Computed values

1. VSi5C5Sn [Cm]: PBEsol unit cell volume 285.4 Å³, number of atoms in the cell 24
2. Ga5P3As2 [Imm2]: HSE06 unit cell volume 427.4 Å³, number of formula units Z 2, volume per atom 21.37 Å³
3. CoNi12Sb3 [P4/mmm]: r2SCAN cell volume (Z = 1) 193.6 Å³, volume per atom 12.10 Å³
4. CdHgSe2 [P3m1]: PBEsol unit cell volume 114.2 Å³, number of atoms in the cell 4
5. MgCl2 [P63/mmc]: PBEsol volume of the unit cell (Z = 2) 153.5 Å³
6. Ga3AsSb2 [Imm2]: PBEsol unit cell volume (12 atoms) 319.6 Å³, volume per atom 26.63 Å³
7. CaSrCrBiSe6 [F-43m]: SevenNet-l3i5 (machine-learned potential) unit cell volume 1139 Å³, number of formula units Z 4
8. tiemannite (HgSe): r2SCAN cell volume 237.5 Å³, number of atoms in the cell 8
9. Ni5RhPt4 [P4/mmm]: r2SCAN conventional cell volume 129.9 Å³, number of formula units Z 1
10. SrNdCuS3 [Pnma]: r2SCAN conventional cell volume (Z = 4) 552.5 Å³
11. Cs2KMg3P3 [P4/nmm]: r²SCAN+rVV10 unit cell volume 488.7 Å³, number of formula units Z 2, volume per atom 27.15 Å³
12. ZrTa5C6 [P-3m1]: PBEsol unit cell volume (12 atoms) 134.4 Å³
13. cubic Hf3N4 [I-43d]: PET-OMat-S (machine-learned potential) conventional cell volume (28 atoms) 302.7 Å³
14. Ti3Mo4C5 [R-3m]: r2SCAN unit-cell volume (hexagonal axes) 403.6 Å³, number of atoms in the cell 36, volume per atom 11.21 Å³
15. Sn3Ge3Se3STe2 [Cm]: r2SCAN conventional cell volume 654.8 Å³, number of atoms in the cell 24, volume per atom 27.28 Å³
16. PbCdSnS3 [P3m1]: r²SCAN+rVV10 volume of the unit cell 140.5 Å³, number of atoms in the cell 6
17. GaInSiGeO7 [P1]: PBE unit cell volume (Z = 1) 131.0 Å³
18. Heusler TiMnCo2 [Fm-3m]: r2SCAN volume of the conventional unit cell 200.0 Å³, number of formula units Z 4
19. B1 ScN: LDA unit-cell volume 86.83 Å³, number of formula units Z 4
20. B3 ZnO: PBE volume of the conventional unit cell (Z = 4) 98.64 Å³
21. TaCr2Mn [F-43m]: optB88-vdW unit cell volume 206.0 Å³, number of formula units Z 4, volume per atom 12.88 Å³
22. TiWFeB2 [Cmmm]: r2SCAN cell volume (20 atoms) 209.0 Å³
23. Cu3VSe2S2 [Cmm2]: PBE volume of the unit cell (Z = 2) 339.7 Å³
24. KHg2NbMo2Te3Se3 [Cm]: r²SCAN+rVV10 unit cell volume 603.4 Å³, number of atoms in the cell 24
25. GeSb [Fm-3m]: LDA unit cell volume (Z = 4) 185.9 Å³, volume per atom 23.24 Å³
26. B2NSb [P3m1]: PBEsol unit cell volume (4 atoms) 47.34 Å³
27. chalcopyrite AgGaSe2 [I-42d]: PBEsol+D3(BJ) unit-cell volume 379.2 Å³, number of formula units Z 4
28. MgB2O4 [C2221]: r2SCAN unit cell volume (28 atoms) 232.7 Å³
29. tetragonal BaNi2As2 [I4/mmm]: r2SCAN volume of the unit cell (10 atoms) 201.0 Å³
30. Cs2K2CdAs2 [R-3m]: mBEEF cell volume (hexagonal axes) 935.5 Å³, number of formula units Z 3
31. Sc3Co4Zn [R-3m]: PET-OMat-S (machine-learned potential) cell volume (hexagonal axes, Z = 3) 340.9 Å³, volume per atom 14.20 Å³
32. CdSb [Pbca]: PBE cell volume V 484.4 Å³, number of formula units Z 8